Simulation summary

## NaTbS2 [R-3m], at 300 K
r2SCAN meta-GGA results
median group velocity of heat-carrying phonons along the direction of lowest thermal conductivity: 2.0 km/s
median heat-carrier lifetime in the least thermally conductive direction: 33 ps

## BaCuBi2 [P4/nmm]
r2SCAN+rVV10 results
Ba 5d projected DOS at the Fermi level (states/eV per Ba atom): 0.46
Cu 3d projected DOS at the Fermi level (states/eV per Cu atom): 0.18
Bi 6s projected DOS at the Fermi level (states/eV per Bi atom): 0.017
Bi 6p projected DOS at the Fermi level (states/eV per Bi atom): 0.63

## HgMoO4 [I41/a]
r2SCAN+rVV10 results
calculated lowest direct bandgap: 2.199 eV

## C14H20O2 [P21/c]
r2SCAN+rVV10 shifted to the HSE06 gap results
refractive index n in the crystallographic c direction at λ = 589 nm: 1.57
refractive index along the b axis at 589 nm: 1.63
refractive index at 589 nm normal to the bc plane: 1.89